compound  space group  theory  result
Lu<sub>2</sub>Ni<sub>3</sub>Si  P6<sub>3</sub>/mmc, hexagonal  r²SCAN  density 10.47 g/cm³; energy above competing phases -7 meV/atom; cohesive energy 5.22 eV/atom; states at Fermi level 0.42 per eV per atom
PdRu<sub>2</sub>Sc<sub>3</sub>Sn<sub>3</sub>  P-62m, hexagonal  r²SCAN  interband ε2 (3 eV) 17; interband ε2 (5 eV) 9.2